DFT results

Compound, Space group, Functional, Result
Ba6Zn5In, Cmmm, r²SCAN, cell volume 835.7 Å³; number of atoms in the cell 24
orthorhombic Cu2SnTe2S, Cmc2_1, HSE06+D3, cell volume (Z = 4) 588.2 Å³
cubic TiRuTe, F-43m, r²SCAN, unit cell volume 226.8 Å³; number of atoms in the cell 12
monoclinic Li4MnV3O8, C2/m, r²SCAN+U, unit cell volume 288.3 Å³; number of formula units Z 2
monoclinic Cu3RuO5, P2_1/c, r²SCAN, unit-cell volume 371.2 Å³; number of atoms in the cell 36
monoclinic ZrSn2O6, P2_1/c, r²SCAN+rVV10, conventional cell volume 874.1 Å³; number of formula units Z 8; volume per atom 12.14 Å³
rhombohedral In3Al2P3Sb2, R3m, r²SCAN, conventional cell volume (hexagonal axes) 812.1 Å³; number of formula units Z 3
tetragonal NbAgSi2, P4/nmm, PBEsol, volume of the conventional unit cell (8 atoms) 122.0 Å³; volume per atom 15.26 Å³
cubic Y8VNi7Bi8, F-43m, r²SCAN, unit cell volume 2202 Å³; number of atoms in the cell 96
monoclinic RbAuCl4 (rubidium tetrachloroaurate), C2/c, PBEsol, cell volume V 699.8 Å³; number of atoms in the cell 24
orthorhombic HfZr2TiN4, Pmm2, r²SCAN, unit cell volume 90.95 Å³; number of formula units Z 1; volume per atom 11.37 Å³
tetragonal LiCuCrO4, I-4, r²SCAN, unit-cell volume (14 atoms) 174.0 Å³
GaAs (gallium(III) arsenide), -, PBEsol, unit cell volume 184.2 Å³; number of atoms in the cell 8; volume per atom 23.03 Å³
CoNi3SiGe3, Pm, PBE, unit-cell volume 106.2 Å³; number of atoms in the cell 8
monoclinic PS, C2/c, LDA, unit-cell volume 659.1 Å³; number of atoms in the cell 32
tetragonal Tb5Ni2Sb, I4/mcm, r²SCAN+rVV10, conventional cell volume (Z = 4) 765.4 Å³